DFT results

We ran r²SCAN on the (021) surface of orthorhombic BaTiSeS2 [C2221] (terminated by S over Ti and, on the other side, terminated by S over BaSe) and found that its mean surface energy is 0.42 J/m² and its mean tensile surface stress averaged over directions is 0.8 N/m. When the (001) surface of tetragonal Sr2Rh4GaSb3 [P-4m2] (terminated by a half-occupied layer of Sr over Rh and, on the other side, terminated by a half-occupied layer of Sr over Sb) is calculated with r²SCAN, the mean surface energy is 1.11 J/m² and the mean tensile surface stress averaged over directions is 0.5 N/m. We ran r²SCAN on the (110) surface of Y4C3 [I-43d] (ending in half a plane of C over C and Y) and found that its mean surface energy is 1.64 J/m² and its mean tensile surface stress averaged over directions is 0.0 N/m. We ran r²SCAN on the (20-1) surface of monoclinic Y2MoCrSi2C [Cm] (terminated by Cr over Si and, on the other side, terminated by Y over C) and found that its mean surface energy is 2.23 J/m² and its mean tensile surface stress averaged over directions is 0.3 N/m. We ran r²SCAN on the (10-11) surface of CaNi5 [P6/mmm] (ending in half a plane of Ni over Ni and Ni and, on the other side, ending in half a plane of Ni over CaNi2) and found that its mean surface energy is 1.91 J/m² and its mean tensile surface stress averaged over directions is 1.3 N/m. We ran r²SCAN on the (110) surface of tetragonal Y3Si6N11 [P4bm] (terminated by Y2Si2N4 over 2 N and, on the other side, terminated by 2 N over 2 Si) and found that its mean surface energy is 2.44 J/m² and its mean tensile surface stress averaged over directions is -0.3 N/m. We ran r²SCAN on the (010) surface of Ca8In3 [P-1] (ending in half a plane of Ca over In and 2 Ca and, on the other side, ending in half a plane of Ca over Ca2In) and found that its mean surface energy is 0.70 J/m² and its mean tensile surface stress averaged over directions is 0.4 N/m. We ran r²SCAN on the (110) surface of tetragonal Nb5Mn4P4 [I4/m] (terminated by Mn over Mn and, on the other side, terminated by NbMnP over P) and found that its mean surface energy is 1.90 J/m² and its mean tensile surface stress averaged over directions is 1.1 N/m. When the (001) surface of CaAg2IrF8 [P2/m] (ending in 3 F over CaIr and, on the other side, ending in F over 2 Ag) is calculated with r²SCAN, the mean surface energy is 0.58 J/m² and the mean tensile surface stress averaged over directions is 0.4 N/m. We ran r²SCAN on the (100) surface of Ni3PtSi4 [P21/m] (ending in half a plane of Si over 2 Si and, on the other side, ending in half a plane of Si over Si and Ni2Pt2) and found that its mean surface energy is 2.15 J/m² and its mean tensile surface stress averaged over directions is 2.5 N/m. We ran r²SCAN on the (110) surface of tetragonal LaCr4Al8 [I4/mmm] (terminated by 2 Al over 2 Al and 2 Cr and, on the other side, terminated by LaCr2 over 2 Al) and found that its mean surface energy is 1.62 J/m² and its mean tensile surface stress averaged over directions is 0.9 N/m. When the (110) surface of In7AlP8 [F-43m] (ending in P over In4P2 and, on the other side, ending in In3AlP4 over P) is calculated with r2SCAN+rVV10, the mean surface energy is 0.87 J/m² and the mean tensile surface stress averaged over directions is 0.5 N/m.